CaB$_{2}$C$_{6}$ [Fmm2]
functional: LDA
magnetic moment: 0.00 μB per formula unit